First-principles data

Calculations on Na2AuCoO4 (Pm) with mBEEF yield a total magnetic moment of 0.00 μB/formula unit.
With r²SCAN, we obtain for SrPt2Au3 (P6/mmm) a total spin moment per formula unit of 0.00 μB.
Calculations on CoLiO4 (Cmmm) with PBEsol yield a magnetic moment of 0.19 μB per formula unit.
Calculations on Li3SiB3O8 (P2) with r²SCAN yield a magnetic moment of 0.00 μB per formula unit.
With r²SCAN+rVV10, we obtain for La2RuI (P63/mmc) a total magnetic moment of 0.00 μB per formula unit.
Calculations on Ba8Pt7ZrTe8O48 (P312) with r²SCANh yield a total magnetic moment per formula unit of 0.00 μB.
With r²SCAN, we obtain for RbBiF6 (R-3) a total magnetic moment per formula unit of 0.00 μB.
With r²SCAN, we obtain for Ti5GeSi2 (Cmcm) a magnetic moment of 0.00 μB/formula unit.
Calculations on TiRuNi3Co3 (Amm2) with r²SCAN (remark: another spin order may be lower) yield a magnetic moment of 7.38 μB/formula unit.
With r²SCAN, we obtain for LuBiO3 (R3c) a net magnetic moment of 0.00 μB per formula unit.
Calculations on B2SeS (R3m) with rev-vdW-DF2 yield a magnetic moment per formula unit of 0.00 μB.
With r²SCAN+rVV10, we obtain for tetragonal YOCl (P4/nmm) a total spin moment per formula unit of 0.00 μB.
With r²SCAN, we obtain for PaRh2B2C (I4/mmm) a net magnetic moment of 0.67 μB/formula unit.
With r²SCAN, we obtain for W3FeB3 (Cmcm) a magnetic moment of 1.57 μB per formula unit.
With r²SCAN, we obtain for TlBaLaSc2Se2S4 (Cmmm) a total spin moment per formula unit of 0.00 μB.
Calculations on NiGeTeO6 (P-31c) with r²SCAN+U yield a net moment m per formula unit of 0.00 μB.
With BLYP, we obtain for Ni6Co3Cu2Al (Immm) (remark: another spin order may be lower) a magnetic moment of 7.05 μB per formula unit.
With r²SCAN+rVV10, we obtain for HgCd2Se2S (Imm2) a magnetic moment per formula unit of 0.00 μB.
Calculations on Ba2Cu2Se3 (C2) with r²SCAN yield a magnetic moment of 0.00 μB per formula unit.
With r²SCANh, we obtain for NaAg(IO3)2 (R3) a net magnetisation of 0.00 μB per formula unit.
With r²SCAN+rVV10, we obtain for CaPtZn (Imma) a magnetic moment of 0.00 μB/formula unit.
With HSEsol, we obtain for K2AgPtCl6 (P21/c) a magnetic moment of 0.00 μB per formula unit.
Calculations on Mg6AuGa2 (P-62m) with PBEsol yield a net magnetic moment of 0.00 μB/formula unit.
With PBEsol+SOC, we obtain for GdMnSi (P4/nmm) a magnetic moment of 9.16 μB/formula unit.